Simulation summary

Compound, Symmetry, System, Method, Remark, Result
CoP₂O₇, No. 14, -, r²SCAN+U, -, magnetic moment per atom 0.10 μB/atom
LaNiCu4, P-6m2, -, DFT (r2SCAN), -, mean La Bader volume 20.5 Å^3; mean Ni Bader volume 13.8 Å^3; mean Cu Bader volume 14.1 Å^3
KTlUCl6, P-31c, -, r²SCAN+U, -, effective mass of electrons 36.00 m0
KErTe₂, No. 166, temperature: 300 K, r²SCAN+rVV10, -, wavenumber below which vibrational modes carry 50% of the heat current 53 cm^-1; wavenumber below which vibrational modes carry 90% of the heat current 112 cm^-1
Ba₅Bi₂O₉(O₂), No. 5, -, hybrid DFT (HSE06), -, computed minimum vertical gap between the valence and conduction bands 2.66 eV; computed band gap including spin-orbit coupling 2.70 eV; computed spin-orbit-corrected direct band-gap energy 2.70 eV
Tb₂NiRh₂, No. 64, -, DFT-PBEsol, -, K0 128 GPa
InSbF₄, No. 14, -, hybrid DFT (HSE06), -, computed band gap energy Eg of the free-standing monolayer 4.94 eV
Zr₃Ta₂Ge₃, No. 193, -, DFT (r2SCAN), -, number of electrons in occupied 4d states per Zr atom 3.1; centre of gravity of the occupied Zr 4d states with respect to the Fermi energy -2.27 eV; number of electrons in occupied 5d states per Ta atom 4.1; centre of gravity of the occupied Ta 5d states with respect to the Fermi energy -2.52 eV; number of electrons in occupied 4s states per Ge atom 1.3; centre of gravity of the occupied Ge 4s states with respect to the Fermi energy -9.58 eV
TiRh₃Ga₂, No. 65, -, DFT (r2SCAN), -, formation energy from the elements -0.83 eV atom⁻¹
SrCaPd, P21/c, -, DFT (r2SCAN), -, ρλ along the worst axis 38.2 ×10⁻¹⁶ Ω m²
InAlSb2, P-4m2, "In on Al's site, in the growth that favours it most", r²SCAN+rVV10 with HSE06 band edges, -, midgap formation energy -0.03 eV
Mg₂Ru₅B₄, No. 55, -, DFT-PBEsol, -, plasma frequency 3.2 eV; r.m.s. band velocity at the Fermi level 0.33 ×10⁶ m/s; logarithmic average phonon frequency ω_log 23 meV; ħω̄_2 33 meV; electron-phonon coupling constant λ times mean square phonon energy 310 meV²; phonon energy at which the cumulative electron-phonon coupling λ(ω) reaches half its total 22 meV
MoTe₂, No. 12, -, r²SCAN+rVV10, -, energy cost of exfoliation per unit area (ΔE_exf) 20.8 meV Å⁻²; E_exf 76 meV/atom; monolayer DOS at EF 0.17 per eV per atom; energy overlap between the valence and conduction bands of a single layer 0.18 eV; single-layer work function Φ 4.69 eV
"Cr₃C₂(001) [Pnma] contact to C(110) [Fd3̄m], fit 2", -, -, r²SCAN+rVV10 with HSE06 band edges, this method failed a lab check: a barrier's change between two metals on one substrate, Schottky barrier to the conduction band 4.29 eV; Schottky barrier to the valence band 1.01 eV
Ni7Al, Fm-3m, -, DFT (r2SCAN), -, cell volume per atom 10.7 Å^3/atom
HfPd₁₂Sn₃, No. 123, -, DFT (r2SCAN), -, N_5d(EF) of Hf in states/(eV·Hf atom) 0.23; N_4d(EF) of Pd in states/(eV·Pd atom) 0.10; N_5s(EF) of Sn in states/(eV·Sn atom) 0.049; N_5p(EF) of Sn in states/(eV·Sn atom) 0.29